Task: estimate the r2SCAN+rVV10 result for BaSr2Ir in Cmcm.
Answer: unit cell volume (16 atoms) 605.4 Å³

Task: estimate the MACE-MPA-0 (machine-learned potential) result for Ca₆HfS₈ in Fm-3m.
Answer: unit cell volume 1467 Å³, number of atoms in the cell 60 and volume per atom 24.44 Å³

Q: What does mBEEF give for Ag₅PO₄Se in P4/nmm?
A: The unit cell volume is 357.6 Å³, the number of atoms in the cell is 22 and the volume per atom is 16.25 Å³.

Q: What does PBEsol give for ZnIn₅Ga₄ in C2/m?
A: The unit cell volume (Z = 2) is 434.4 Å³.